Sr2Pb2CuFeO6 (Pnc2) by r2SCAN+U -> maximum zone-center phonon frequency without the nonanalytic correction 721 cm-1, relative contribution of the strongest band to the total infrared intensity 31 %, integrated intensity of the strongest infrared band 3249 km/mol per formula unit, ΣI_IR/V (all modes) 55.63 km/mol per Å³, position of the strongest IR band 334 cm-1